Calculated properties

According to r²SCAN, Mn3Pt (P63/mmc) has an unscreened plasma frequency of 3.63 eV, an rms Fermi velocity ⟨v_F²⟩^(1/2) of 3.86 ×10⁵ m/s, a resistivity–mean free path product (ρλ) of 16.1 ×10⁻¹⁶ Ω m², a minimum plasma frequency of 3.09 eV, a maximum Drude plasma frequency of 4.51 eV and a ρ_0λ along the best axis of 11.3 ×10⁻¹⁶ Ω m². According to GGA-PBEsol, Sr₂CdAsSb (#36) ((010) in-plane biaxial strain of +0.5%) has a V/N of 30.5 Å³ per atom. At the r2SCAN+rVV10 level, Ba₄Pt₂Bi₅ (#10) shows an absorption cross section per unit volume of a small sphere in water from 400 to 700 nm of 16 μm²/μm³ and an absorption cross section per unit volume of a small sphere in water from 700 to 1350 nm of 5.3 μm²/μm³. According to r²SCAN, CaAg4Si2 (Cmmm) has a formation energy of -0.19 eV per atom. According to r²SCAN, FeAg₃C₆N₆ (#162) (remark: doubtful: it includes the strain energy of another functional's geometry) has a formation energy of 0.41 eV per atom. At the r²SCAN level, Y₆Ge₂C (#14) shows a resistivity × MFP, worst axis of 68.3 ×10⁻¹⁶ Ω m² and a degree of transport spin polarisation of 47 %. According to r²SCAN, Mg2Ga5Al (Pbam) has a bare intraband plasma frequency ħω_p of 8.41 eV, a smallest principal value of unscreened ħω_p of 8.04 eV, a lowest-energy plasmon of 13.84 eV, a LSPR quality factor −ε′/ε″ (λ = 633 nm) of 2.2, a solar absorptance of an opaque sample of 12 % and a fraction of daylight transmitted by a 10-nm-thick film of 11 %. At the r²SCAN level, TiV₃Mo₄ (#123) shows an incompressibility of 219 GPa. According to r²SCAN, Mg₂AgAu₄ (#139) has a resistivity ρ at 300 K of 7.7 uOhm cm. At the band alignment in G0W0 (on r2SCAN's bands) level, a (1 1 0)-oriented surface of ordered ZnSe₀.₂₅S₀.₇₅ (#215) shows an ionisation energy of the most stable surface (G₀W₀) of 7.19 eV and a surface G0W0 electron affinity of 3.80 eV. At the r2SCAN+SOC level, LuCoC (#131) shows a local orbital moment on Co for spin quantisation along the c axis of 0.061 Bohr magnetons and an orbital moment μ_L of Co for spins parallel to the a axis of 0.071 Bohr magnetons. According to r2SCAN+rVV10, K₂NaInBi₂ (#72) has a shear modulus of elasticity of 10.3 GPa, a Young modulus of 26.1 GPa, a Poisson's ratio σ of 0.27, a calculated density of 4.94 g cm⁻³, a B of 18.8 GPa and an A_U of 0.44. At the optPBE-vdW level, Sn₂PtS₃Se₃ (#156) (pressurized to 1.5 GPa) (remark: doubtful: the gap is so narrow that the bands may be crossed or inverted) shows a theoretical lowest direct band-gap energy E_dir of 1.022 eV. According to r²SCAN, Li₃LaBi₂ (#164) (T/K = 600) has a lattice contribution to the thermal conductivity parallel to a of 1.6 W/mK, a phonon thermal conductivity along b of 1.6 W/mK and a lattice thermal conductivity along the c axis of 1.3 W/mK. At the r²SCAN level, Y₂Mg (#123) shows a mean Bader charge on yttrium atoms of 0.58 e and a mean Bader charge on magnesium atoms of -0.99 e. According to r²SCAN, LiDyO₂ (#62) has an electron Fröhlich parameter α_e of 2.96, an e⁻ polaron binding energy of 216 meV and an effective LO phonon energy ħω_LO of 70 meV. At the PET-OMat-S (machine-learned potential) level, ordered Cd₀.₂Hg₀.₆Zn₀.₂Se (#160) shows a wavenumber of the lowest-lying optical phonon at the Brillouin zone centre (negative if imaginary) of 19.28 cm-1, a mean κ_lat (T = 300 K) of 0.910 W/mK, a phonon thermal conductivity perpendicular to the c-axis at 300 K of 1.012 W/mK and an average κ_L at 300 K (isotopically pure) of 0.915 W/mK. At the PBEsol+DMFT at 600 K with a fixed double counting level, Lu₂IrGe₂ (#12) shows a proportion of states on the magnetic ions at the poorer edge of the DMFT band gap, defined as 0 if the gap is absent or set by a broad band of 0.00 %. According to r²SCAN, LaNi₄Si (#65) has an unscreened plasma frequency of 3.88 eV, an rms Fermi velocity ⟨v_F²⟩^(1/2) of 3.55 ×10⁵ m/s, a resistivity–mean free path product (ρλ) of 12.5 ×10⁻¹⁶ Ω m², a minimum plasma frequency of 3.25 eV, a maximum Drude plasma frequency of 4.53 eV and a ρ_0λ along the best axis of 10.0 ×10⁻¹⁶ Ω m². According to r²SCAN, a (1 1 1)-oriented surface of Rh₅Si₃ (#55) has a surface energy γ of 2.04 J/m2. At the r²SCAN level, La4GaSiN (Cmcm) shows a colour parameter L* of 73, a CIE 1976 a* coordinate of -1, a colour coordinate b* of 2 and a CIE 1976 a,b chroma of 2. At the r²SCAN level, Eu₂PdH₄ (#62) shows a vibrational free energy F_vib at T = 50 K of 89 meV per atom, a vibrational free energy F_vib at T = 100 K of 85 meV per atom, a vibrational free energy F_vib at T = 200 K of 71 meV per atom, a vibrational free energy F_vib at T = 298 K of 49 meV per atom, a vibrational free energy F_vib at T = 600 K of -48 meV per atom and a vibrational free energy F_vib at T = 1000 K of -229 meV per atom. At the r²SCAN level, Mg6Al7 (R-3m) shows a single-crystal elastic constant C11 of 107 GPa, a single-crystal elastic constant C12 of 50.3 GPa, a single-crystal elastic constant C13 of 33.2 GPa, a single-crystal elastic constant C33 of 106 GPa, a single-crystal elastic constant C44 of 19.1 GPa and a single-crystal elastic constant C14 of -2.2 GPa. At the r2SCAN+rVV10 level, non-crystalline SiAlBaON (24.9 at.% Si, 8.8 at.% Al, 4.6 at.% Ba, 50 at.% O and 11.7 at.% N) (remark: a learned potential made the glass) shows a harmonic vibrational heat capacity per unit mass at 500 K of 0.791 J g⁻¹ K⁻¹ and a harmonic vibrational heat capacity per unit mass at 600 K of 0.840 J g⁻¹ K⁻¹.